First-principles data

Within r2SCAN+rVV10, RuNiAl<sub>2</sub> (P4/mmm) is found to have a unit cell volume (4 atoms) of 50.01 Å³.

Ta2W2TiC5 (I4/mmm) was studied in DFT-PBEsol, where its volume of the conventional unit cell equals 209.2 Å³ and its number of atoms in the cell equals 20.

HfZrSnS<sub>6</sub> (R-3) was studied in r2SCAN+rVV10, where its volume of the unit cell (hexagonal axes, 54 atoms) equals 1237 Å³.

Within PET-MAD-S 1.6 (machine-learned potential), AlGaP<sub>2</sub> (P-4m2) is found to have a unit-cell volume of 81.56 Å³ and a number of formula units Z of 1.